DFT results

Eu1 Fr2 H4 [I4/mmm] was studied in r²SCAN+rVV10, where its electric field gradient Vzz at Fr equals -3.46 ×10²¹ V/m², its asymmetry parameter of the electric field gradient at Fr equals 0.00, its electric field gradient Vzz at Eu equals -1.49 ×10²¹ V/m², its asymmetry parameter of the electric field gradient at Eu equals 0.00, its absolute value of eQV_zz/h at the europium nucleus equals 32.5 MHz and its maximum europium nuclear quadrupole resonance (NQR) frequency equals 9.74 MHz.
Within r2SCAN, Ag1 Ca2 Rh4 Sb3 [P-4m2] is found to have an electric field gradient Vzz at Ca of 1.29 ×10²¹ V/m², an asymmetry parameter of the electric field gradient at Ca of 0.13, an absolute value of eQV_zz/h at the calcium nucleus of 1.28 MHz, a maximum calcium nuclear quadrupole resonance (NQR) frequency of 0.273 MHz, an electric field gradient Vzz at Ag of 0.55 ×10²¹ V/m² and an asymmetry parameter of the electric field gradient at Ag of 0.00.
Within r2SCAN, MoCrNiIr [Pmmm] is found to have an electric field gradient Vzz at Mo of 2.52 ×10²¹ V/m², an absolute value of eQV_zz/h at the molybdenum nucleus of 1.34 MHz, a maximum molybdenum nuclear quadrupole resonance (NQR) frequency of 0.399 MHz, an electric field gradient Vzz at Cr of -2.40 ×10²¹ V/m² and an asymmetry parameter of the electric field gradient at Cr of 0.29.
Within r2SCAN, Mn2 S6 Ti1 Tl2 [C2/m] is found to have an electric field gradient Vzz at Tl of -11.7 ×10²¹ V/m², an asymmetry parameter of the electric field gradient at Tl of 0.08, an electric field gradient Vzz at Mn of 0.36 ×10²¹ V/m², an asymmetry parameter of the electric field gradient at Mn of 0.72, an absolute value of eQV_zz/h at the manganese nucleus of 2.86 MHz and a maximum manganese nuclear quadrupole resonance (NQR) frequency of 0.794 MHz.
Within r2SCAN, Cd1 Mg3 O4 [Cmmm] is found to have an electric field gradient Vzz at Cd of 2.70 ×10²¹ V/m² and an asymmetry parameter of the electric field gradient at Cd of 0.56.
Ag2 Al1 Ca1 S4 [I-42m] was studied in r2SCAN, where its electric field gradient Vzz at Ag equals 11.8 ×10²¹ V/m², its asymmetry parameter of the electric field gradient at Ag equals 0.00, its electric field gradient Vzz at Ca equals -2.64 ×10²¹ V/m², its asymmetry parameter of the electric field gradient at Ca equals 0.00, its absolute value of eQV_zz/h at the calcium nucleus equals 2.60 MHz and its maximum calcium nuclear quadrupole resonance (NQR) frequency equals 0.557 MHz.
Rh2 Sc1 Sr1 [P4/mmm] was studied in r2SCAN, where its electric field gradient Vzz at Sr equals -7.24 ×10²¹ V/m², its asymmetry parameter of the electric field gradient at Sr equals 0.00, its absolute value of eQV_zz/h at the strontium nucleus equals 53.4 MHz, its maximum strontium nuclear quadrupole resonance (NQR) frequency equals 8.90 MHz, its electric field gradient Vzz at Sc equals 1.04 ×10²¹ V/m² and its asymmetry parameter of the electric field gradient at Sc equals 0.00.
Pd17In4Se4 [I4/m] was studied in r2SCAN, where its electric field gradient Vzz at In equals 3.59 ×10²¹ V/m², its asymmetry parameter of the electric field gradient at In equals 0.72, its absolute value of eQV_zz/h at the indium nucleus equals 67.0 MHz, its maximum indium nuclear quadrupole resonance (NQR) frequency equals 10.7 MHz, its electric field gradient Vzz at Se equals -11.3 ×10²¹ V/m² and its asymmetry parameter of the electric field gradient at Se equals 0.06.
YFeAl4 [Pmma] was studied in r2SCAN, where its electric field gradient Vzz at Y equals 5.57 ×10²¹ V/m², its asymmetry parameter of the electric field gradient at Y equals 0.59, its electric field gradient Vzz at Fe equals 1.06 ×10²¹ V/m² and its asymmetry parameter of the electric field gradient at Fe equals 0.51.
Within r²SCAN+rVV10, C6H6Cl2N2OPd [P2_1/c] is found to have an electric field gradient Vzz at O of 21.1 ×10²¹ V/m², an asymmetry parameter of the electric field gradient at O of 0.71, an absolute value of eQV_zz/h at the oxygen nucleus of 13.1 MHz and a maximum oxygen nuclear quadrupole resonance (NQR) frequency of 3.63 MHz.
Within r²SCAN+U, RbBaUBr6 [P-31c] is found to have an electric field gradient Vzz at Rb of 0.85 ×10²¹ V/m², an asymmetry parameter of the electric field gradient at Rb of 0.00, an absolute value of eQV_zz/h at the rubidium nucleus of 2.75 MHz, a maximum rubidium nuclear quadrupole resonance (NQR) frequency of 1.38 MHz, an electric field gradient Vzz at Ba of 4.16 ×10²¹ V/m² and an asymmetry parameter of the electric field gradient at Ba of 0.00.
Ca2 Mn1 O8 Ta2 [C2/c] was studied in r²SCAN+U, where its electric field gradient Vzz at Ca equals 4.23 ×10²¹ V/m², its asymmetry parameter of the electric field gradient at Ca equals 0.75, its absolute value of eQV_zz/h at the calcium nucleus equals 4.17 MHz, its maximum calcium nuclear quadrupole resonance (NQR) frequency equals 0.839 MHz, its electric field gradient Vzz at Mn equals -4.35 ×10²¹ V/m² and its asymmetry parameter of the electric field gradient at Mn equals 0.28.
Ag1 Au4 Sn1 [C2/m] was studied in r2SCAN, where its electric field gradient Vzz at Ag equals 3.86 ×10²¹ V/m², its asymmetry parameter of the electric field gradient at Ag equals 0.23, its electric field gradient Vzz at Sn equals -2.96 ×10²¹ V/m² and its asymmetry parameter of the electric field gradient at Sn equals 0.12.
Bi2 Fe1 Mn1 O6 [P1] was studied in r²SCAN+U, where its electric field gradient Vzz at Mn equals -3.17 ×10²¹ V/m², its asymmetry parameter of the electric field gradient at Mn equals 0.79, its absolute value of eQV_zz/h at the manganese nucleus equals 25.3 MHz, its maximum manganese nuclear quadrupole resonance (NQR) frequency equals 6.93 MHz, its electric field gradient Vzz at Fe equals -3.13 ×10²¹ V/m² and its asymmetry parameter of the electric field gradient at Fe equals 0.72.
Within r2SCAN, Nb2 Os1 Pt1 Sn2 [I-42d] is found to have an electric field gradient Vzz at Nb of -3.10 ×10²¹ V/m², an asymmetry parameter of the electric field gradient at Nb of 0.77, an absolute value of eQV_zz/h at the niobium nucleus of 24.0 MHz, a maximum niobium nuclear quadrupole resonance (NQR) frequency of 3.80 MHz, an electric field gradient Vzz at Sn of -4.24 ×10²¹ V/m² and an asymmetry parameter of the electric field gradient at Sn of 0.82.
LaRh3Si2 [P6/mmm] was studied in r2SCAN, where its electric field gradient Vzz at Si equals -3.26 ×10²¹ V/m² and its asymmetry parameter of the electric field gradient at Si equals 0.00.